Computed values

GGA-PBE predicts that sodium manganese chloride (Na2MnCl6) [P42/mnm] has a density ρ of 2.25 g/cm³, an E_hull (compound itself excluded from the hull) of 16 meV per atom and a crystal binding energy relative to isolated atoms of 2.92 eV atom⁻¹.

r2SCAN+rVV10 gives LiInSiTe4 [I-4] a density ρ of 4.72 g/cm³, an E_hull (compound itself excluded from the hull) of 21 meV per atom and a crystal binding energy relative to isolated atoms of 3.18 eV atom⁻¹.

r²SCAN gives scandium ruthenium phosphide (ScRu2P2) [I4/mmm] a density ρ of 7.00 g/cm³, an E_hull (compound itself excluded from the hull) of -10 meV per atom, a crystal binding energy relative to isolated atoms of 5.72 eV atom⁻¹ and a D(EF) of 0.36 per eV per atom.

r2SCAN+rVV10 predicts that thallium ruthenium chloride (Tl2RuCl6) [I4/mmm] has a density ρ of 5.31 g/cm³, an E_hull (compound itself excluded from the hull) of -48 meV per atom and a crystal binding energy relative to isolated atoms of 3.21 eV atom⁻¹.

r2SCAN+U predicts that Li2Ni3F8 [P63mc] has a density ρ of 4.03 g/cm³ and an E_hull (compound itself excluded from the hull) of 36 meV per atom.

r2SCAN+rVV10 gives KAsO2 [Pbcm] a density ρ of 3.50 g/cm³, an E_hull (compound itself excluded from the hull) of -53 meV per atom and a crystal binding energy relative to isolated atoms of 4.13 eV atom⁻¹.

r2SCAN+rVV10 gives potassium lithium vanadium sulfide (K2LiVS4) [Fddd] a density ρ of 2.19 g/cm³, an E_hull (compound itself excluded from the hull) of -13 meV per atom and a crystal binding energy relative to isolated atoms of 3.95 eV atom⁻¹.

r²SCAN predicts that Na3Fe2O3N [P21] has a density ρ of 3.41 g/cm³ and a crystal binding energy relative to isolated atoms of 4.11 eV atom⁻¹.

r²SCAN predicts that titanium tungsten boride (TiWB2) [Amm2] has a density ρ of 10.27 g/cm³, an E_hull (compound itself excluded from the hull) of 11 meV per atom, a crystal binding energy relative to isolated atoms of 7.08 eV atom⁻¹ and a D(EF) of 0.18 per eV per atom.

r2SCAN+rVV10 gives potassium barium uranium oxide (K4BaU3O12) [Im-3m] a density ρ of 5.86 g/cm³, an E_hull (compound itself excluded from the hull) of 37 meV per atom and a crystal binding energy relative to isolated atoms of 5.92 eV atom⁻¹.

HSE gives BaBiO3 [Pm-3m] a density ρ of 7.92 g/cm³. As measured, BaBiO3 (orthorhombic) has a density of 7.88 g/cm³.

r²SCAN predicts that the Na-Pt-Ga compound NaPtGa [Pnma] has a density ρ of 8.57 g/cm³, a crystal binding energy relative to isolated atoms of 3.77 eV atom⁻¹ and a D(EF) of 0.32 per eV per atom.

r²SCAN predicts that rubidium lithium gallium fluoride (Rb2LiGaF6) [Fm-3m] has a density ρ of 4.43 g/cm³, an E_hull (compound itself excluded from the hull) of 10 meV per atom and a crystal binding energy relative to isolated atoms of 4.21 eV atom⁻¹.

r2SCAN+rVV10 gives YOI [P4/nmm] a density ρ of 5.44 g/cm³, an E_hull (compound itself excluded from the hull) of -121 meV per atom and a crystal binding energy relative to isolated atoms of 5.93 eV atom⁻¹.

r²SCAN predicts that the Sm-Mg-Cd compound Sm2Mg3Cd [P4/mmm] has a density ρ of 5.09 g/cm³, an E_hull (compound itself excluded from the hull) of 55 meV per atom and a D(EF) of 0.53 per eV per atom.

r²SCAN predicts that the Gd-Ag-In compound GdAg3In2 [R3m] has a density ρ of 9.07 g/cm³, an E_hull (compound itself excluded from the hull) of 126 meV per atom, a crystal binding energy relative to isolated atoms of 3.08 eV atom⁻¹ and a D(EF) of 0.55 per eV per atom.

r²SCAN predicts that silver platinum oxide (AgPt2O4) [R-3m] has a density ρ of 10.38 g/cm³, a crystal binding energy relative to isolated atoms of 4.08 eV atom⁻¹ and a D(EF) of 0.26 per eV per atom.

r2SCAN+rVV10 gives RbGeH3 [R3m] a density ρ of 2.65 g/cm³ and a crystal binding energy relative to isolated atoms of 2.55 eV atom⁻¹.

r²SCAN gives lithium calcium uranium fluoride (LiCaUF8) [I-4] a density ρ of 4.87 g/cm³, an E_hull (compound itself excluded from the hull) of 49 meV per atom and a crystal binding energy relative to isolated atoms of 5.25 eV atom⁻¹.

r²SCAN gives KSrNbTcO6 [P4/nmm] a density ρ of 5.45 g/cm³, an E_hull (compound itself excluded from the hull) of -16 meV per atom and a crystal binding energy relative to isolated atoms of 5.86 eV atom⁻¹.

r2SCAN+U predicts that barium cobalt oxide (Ba2Co2O5) [Pba2] has a density ρ of 5.40 g/cm³.

GGA-PBE predicts that KNaZnTe2 [C2/m] has a density ρ of 3.80 g/cm³, an E_hull (compound itself excluded from the hull) of 15 meV per atom and a crystal binding energy relative to isolated atoms of 2.38 eV atom⁻¹.

r²SCAN predicts that cesium calcium chloride (Cs3CaCl5) [I4/mcm] has a density ρ of 3.03 g/cm³, an E_hull (compound itself excluded from the hull) of 92 meV per atom and a crystal binding energy relative to isolated atoms of 3.55 eV atom⁻¹.

r2SCAN+rVV10 predicts that potassium palladium zirconium telluride (KPdZr2Te6) [R-3] has a density ρ of 5.16 g/cm³, a crystal binding energy relative to isolated atoms of 4.06 eV atom⁻¹ and a D(EF) of 0.494 per eV per atom.